First-principles data

crystal, symmetry, system, method, result
Co1 Ni1 Sr1, "Imma, orthorhombic", -, DFT-r2SCAN, Co–Co nearest-neighbor distance 2.50 Å; Co–Ni nearest-neighbor distance 2.66 Å; Sr–Ni nearest-neighbor distance 3.00 Å
SrZnOTe, P63mc, -, DFT-r2SCAN, Zn–O nearest-neighbor distance 1.89 Å; Sr–O nearest-neighbor distance 2.48 Å; Zn–Te nearest-neighbor distance 2.65 Å
Ge3 Ni1 Pr1, "I4mm, tetragonal", "(110) slab, NSP calculation", DFT (LDA), work function Φ 4.24 eV
Hf6AuAl2, P-62m, -, DFT-r2SCAN, interband imaginary permittivity ε″ at 3 eV 15; interband imaginary permittivity ε″ at 5 eV 8.4